Computed values

## a-InGaZnO4, N_{O} center, arithmetic mean over sites
HSE results
remark: this method missed its lab check; a learned potential made the glass
vertical (Franck–Condon) -1 → 0 transition level above the VBM: 0.54 eV
vertical transition level (-1 → 0), depth below the conduction band minimum: 2.15 eV

## Si36.36O45.45N18.18 glass, Mo(Si) center, site-averaged
HSE results
remark: this method missed its lab check in oxides; a learned potential made the glass; HSE06 spreads holes too much in silica
vertical (Franck–Condon) 0 → -1 transition level above the VBM: 5.00 eV
vertical transition level (0 → -1), depth below the conduction band minimum: 0.45 eV
vertical (Franck–Condon) -1 → 0 transition level above the VBM: 2.32 eV
vertical transition level (-1 → 0), depth below the conduction band minimum: 3.14 eV

## In40O60 glass, Mn(In) center, site-averaged
HSE results
remark: this method missed its lab check; a learned potential made the glass; only 1 of 6 sites gave a value
vertical (Franck–Condon) +1 → 0 transition level above the VBM: 2.87 eV
vertical transition level (+1 → 0), depth below the conduction band minimum: -0.66 eV

## Ge33.33O66.67 glass, Mn(Ge) center, site-averaged
HSE results
remark: this method missed its lab check; a learned potential made the glass; only 2 of 6 sites gave a value
vertical (Franck–Condon) -1 → -2 transition level above the VBM: 6.27 eV
vertical transition level (-1 → -2), depth below the conduction band minimum: -1.09 eV

## La40O60 glass, Cr(La) center, site-averaged
HSE results
remark: this method missed its lab check; a learned potential made the glass; only 3 of 6 sites gave a value; often inside a band
vertical (Franck–Condon) +2 → +3 transition level above the VBM: -0.21 eV
vertical transition level (+2 → +3), depth below the conduction band minimum: 4.98 eV

## Al40O60 glass, Cl(O) center, site-averaged
HSE results
remark: this method missed its lab check; a learned potential made the glass; only 2 of 6 sites gave a value
vertical (Franck–Condon) 0 → +1 transition level above the VBM: 2.32 eV
vertical transition level (0 → +1), depth below the conduction band minimum: 3.06 eV

## La20Al20O60 glass, Ti(La) center, site-averaged
HSE results
remark: this method missed its lab check; a learned potential made the glass
vertical (Franck–Condon) +1 → 0 transition level above the VBM: 5.11 eV
vertical transition level (+1 → 0), depth below the conduction band minimum: 0.16 eV
vertical (Franck–Condon) 0 → +1 transition level above the VBM: 2.01 eV
vertical transition level (0 → +1), depth below the conduction band minimum: 3.25 eV
vertical (Franck–Condon) -1 → 0 transition level above the VBM: 3.26 eV
vertical transition level (-1 → 0), depth below the conduction band minimum: 2.00 eV

## Ti33.33O66.67 glass, Au(i) center, site-averaged
HSE results
remark: this method missed its lab check; a learned potential made the glass
vertical (Franck–Condon) +1 → +2 transition level above the VBM: 0.47 eV
vertical transition level (+1 → +2), depth below the conduction band minimum: 3.77 eV